DFT results

According to PET-OMat-S (machine-learned potential), AlGaNSb (P-4m2) has a conventional cell volume (8 atoms) of 150.5 Å³ and a volume per atom of 18.81 Å³.

At the DFT-r2SCAN level, CaPt12Zn3 (Im-3m) shows a cell volume V (32 atoms) of 489.0 Å³.

At the SevenNet-l3i5 (machine-learned potential) level, Cu2O (Pn-3m) shows a unit cell volume of 78.39 Å³, a number of atoms in the cell of 6 and a volume per atom of 13.07 Å³.

According to DFT-r2SCAN, BrI5PbTh (Cc) has a unit cell volume of 1441 Å³, a number of formula units Z of 4 and a volume per atom of 45.04 Å³.

According to DFT-r2SCAN, Ca3CrN4 (Pmn21) has a volume of the unit cell of 247.5 Å³ and a number of formula units Z of 2.

At the PET-OMAD-S (machine-learned potential) level, dhcp Cu shows a unit cell volume of 45.31 Å³ and a number of atoms in the cell of 4.

According to DFT-r2SCAN, NSnY2 (P6_3/mmc) has a conventional cell volume (8 atoms) of 166.3 Å³.

At the PET-OMat-S (machine-learned potential) level, CoMn2Ni (P4/mmm) shows a volume of the unit cell of 48.23 Å³ and a number of formula units Z of 1.

At the DFT-PBEsol level, GaAl5As6 (Pmm2) shows a unit cell volume of 274.7 Å³ and a number of formula units Z of 1.

At the r²SCAN+rVV10 level, AuBa2Bi5 (I4mm) shows a unit cell volume (16 atoms) of 543.5 Å³.

According to DFT-PBEsol, NaCl-type OSr has a volume of the conventional unit cell of 135.3 Å³, a number of formula units Z of 4 and a volume per atom of 16.92 Å³.

At the r²SCAN+U level, NiO6SbZn2 (P2_1/m) shows a cell volume V of 203.2 Å³ and a number of atoms in the cell of 20.

At the DFT-r2SCAN level, ordered LaPd2As1.5P0.5 (P-4m2) shows a unit cell volume (10 atoms) of 193.1 Å³.

According to vdW-DF-cx, B2CNi2Y (I4/mmm) has a volume of the conventional unit cell (Z = 2) of 127.9 Å³.

According to r²SCAN+rVV10, La2SbTe2 (Ibam) has a unit cell volume of 711.4 Å³ and a number of formula units Z of 4.

At the PBE+D3(BJ) level, Cl4Zr (P2/c) shows a unit cell volume of 272.4 Å³ and a number of formula units Z of 2.

At the DFT (LDA) level, AlMgTe4Tl (I-4) shows a volume of the unit cell (Z = 2) of 453.5 Å³.

According to SevenNet-l3i5 (machine-learned potential), Ge7Sn (P-43m) has a volume of the conventional unit cell of 200.3 Å³ and a number of formula units Z of 1.

At the DFT-PBEsol level, CoNiSi2 (Pmc2_1) shows a unit cell volume (8 atoms) of 92.74 Å³.

According to DFT-PBE, cotunnite (PbCl2) (Pnma) has a unit cell volume (Z = 4) of 338.5 Å³.

At the WC level, AsCa2Cl (P4/mmm) shows a unit cell volume of 99.11 Å³ and a number of formula units Z of 1.

At the DFT-r2SCAN level, tetragonal ClLaO shows a unit cell volume (6 atoms) of 117.9 Å³ and a volume per atom of 19.65 Å³.

At the DFT-r2SCAN level, C2MoNb (P6_3/mmc) shows a cell volume (8 atoms) of 85.84 Å³ and a volume per atom of 10.73 Å³.

At the DFT-r2SCAN level, BrCu6O8V (Fm-3m) shows a unit cell volume of 728.3 Å³ and a number of atoms in the cell of 64.